First-principles data

Within HSE, AgNi2Si in I4/mcm is found to have an average DOS within approximately ±0.4 eV of the Fermi level of 0.280 states/eV per atom.

Ca3NiSi2 in Pnma was studied in r²SCAN, where its electric field gradient Vzz at Ni equals -2.75 ×10²¹ V/m², its η of the EFG at Ni equals 0.89, its abs(CQ) for Ni equals 10.8 MHz and its highest Ni NQR frequency equals 6.07 MHz.